crystal & space group & theory & result \\
\hline
Sc$_{3}$Sb & Pmmn & DFT-r2SCAN & electric field gradient (EFG) V$_{zz}$ at antimony nuclei 5.92 ×10²¹ V/m²; EFG asymmetry parameter η at the Sb site 0.42; unsigned quadrupole coupling constant (QCC) of Sb 77.7 MHz; maximum antimony nuclear quadrupole resonance (NQR) frequency 22.6 MHz \\
La2CuZn3 & Pmm2 & DFT-r2SCAN & electric field gradient (EFG) V$_{zz}$ at copper nuclei 8.32 ×10²¹ V/m²; EFG asymmetry parameter η at the Cu site 0.06; unsigned quadrupole coupling constant (QCC) of Cu 44.3 MHz; maximum copper nuclear quadrupole resonance (NQR) frequency 22.1 MHz \\
LaNi$_{2}$Al$_{2}$ & Fddd & DFT-r2SCAN & electric field gradient (EFG) V$_{zz}$ at lanthanum nuclei -2.18 ×10²¹ V/m²; EFG asymmetry parameter η at the La site 0.93; unsigned quadrupole coupling constant (QCC) of La 10.8 MHz; maximum lanthanum nuclear quadrupole resonance (NQR) frequency 2.11 MHz; electric field gradient (EFG) V$_{zz}$ at nickel nuclei 4.95 ×10²¹ V/m²; EFG asymmetry parameter η at the Ni site 0.76 \\
Ca$_{4}$PdCu & C2/c & DFT-r2SCAN & electric field gradient (EFG) V$_{zz}$ at palladium nuclei -6.87 ×10²¹ V/m²; EFG asymmetry parameter η at the Pd site 0.65; unsigned quadrupole coupling constant (QCC) of Pd 110 MHz; maximum palladium nuclear quadrupole resonance (NQR) frequency 30.7 MHz; electric field gradient (EFG) V$_{zz}$ at copper nuclei 1.98 ×10²¹ V/m²; EFG asymmetry parameter η at the Cu site 0.13 \\
Fr2(OH)Br & P21/m & r2SCAN+rVV10 & electric field gradient (EFG) V$_{zz}$ at oxygen nuclei 14.4 ×10²¹ V/m²; EFG asymmetry parameter η at the O site 0.05; unsigned quadrupole coupling constant (QCC) of O 8.93 MHz; maximum oxygen nuclear quadrupole resonance (NQR) frequency 2.68 MHz; electric field gradient (EFG) V$_{zz}$ at hydrogen nuclei 4.58 ×10²¹ V/m²; EFG asymmetry parameter η at the H site 0.00 \\
Ti$_{4}$SiAsN$_{2}$ & P-6m2 & DFT-r2SCAN & electric field gradient (EFG) V$_{zz}$ at silicon nuclei -7.73 ×10²¹ V/m²; EFG asymmetry parameter η at the Si site 0.00; electric field gradient (EFG) V$_{zz}$ at arsenic nuclei -9.07 ×10²¹ V/m²; EFG asymmetry parameter η at the As site 0.00; unsigned quadrupole coupling constant (QCC) of As 68.2 MHz; maximum arsenic nuclear quadrupole resonance (NQR) frequency 34.1 MHz \\
SrAu$_{4}$ZnIn & I-4m2 & DFT-r2SCAN & electric field gradient (EFG) V$_{zz}$ at strontium nuclei -0.22 ×10²¹ V/m²; EFG asymmetry parameter η at the Sr site 0.00; unsigned quadrupole coupling constant (QCC) of Sr 1.64 MHz; maximum strontium nuclear quadrupole resonance (NQR) frequency 0.273 MHz \\
Zn$_{2}$Ga$_{5}$Sn & Immm & DFT-r2SCAN & electric field gradient (EFG) V$_{zz}$ at zinc nuclei -2.08 ×10²¹ V/m²; EFG asymmetry parameter η at the Zn site 0.90; unsigned quadrupole coupling constant (QCC) of Zn 6.14 MHz; maximum zinc nuclear quadrupole resonance (NQR) frequency 1.65 MHz; electric field gradient (EFG) V$_{zz}$ at tin nuclei 2.18 ×10²¹ V/m²; EFG asymmetry parameter η at the Sn site 0.64 \\
Sr2ZnNbO6 & C2/m & DFT-r2SCAN & electric field gradient (EFG) V$_{zz}$ at strontium nuclei -2.11 ×10²¹ V/m²; EFG asymmetry parameter η at the Sr site 0.50; unsigned quadrupole coupling constant (QCC) of Sr 15.6 MHz; maximum strontium nuclear quadrupole resonance (NQR) frequency 2.54 MHz; electric field gradient (EFG) V$_{zz}$ at zinc nuclei -0.26 ×10²¹ V/m²; EFG asymmetry parameter η at the Zn site 0.15 \\
Ba2ZrO3 & Immm & DFT-r2SCAN & electric field gradient (EFG) V$_{zz}$ at barium nuclei 2.49 ×10²¹ V/m²; EFG asymmetry parameter η at the Ba site 0.91; unsigned quadrupole coupling constant (QCC) of Ba 14.2 MHz; maximum barium nuclear quadrupole resonance (NQR) frequency 8.03 MHz; electric field gradient (EFG) V$_{zz}$ at zirconium nuclei 20.4 ×10²¹ V/m²; EFG asymmetry parameter η at the Zr site 0.32 \\
Zr$_{2}$Ga$_{3}$Al$_{3}$ & Pmmm & DFT-r2SCAN & electric field gradient (EFG) V$_{zz}$ at zirconium nuclei -0.21 ×10²¹ V/m²; EFG asymmetry parameter η at the Zr site 0.99; unsigned quadrupole coupling constant (QCC) of Zr 0.877 MHz; maximum zirconium nuclear quadrupole resonance (NQR) frequency 0.232 MHz \\
Rb$_{2}$Li$_{2}$ThS$_{4}$ & C2/m & r2SCAN+rVV10 & electric field gradient (EFG) V$_{zz}$ at rubidium nuclei -1.82 ×10²¹ V/m²; EFG asymmetry parameter η at the Rb site 0.22; unsigned quadrupole coupling constant (QCC) of Rb 5.88 MHz; maximum rubidium nuclear quadrupole resonance (NQR) frequency 2.96 MHz; electric field gradient (EFG) V$_{zz}$ at lithium nuclei 0.046 ×10²¹ V/m²; EFG asymmetry parameter η at the Li site 0.97 \\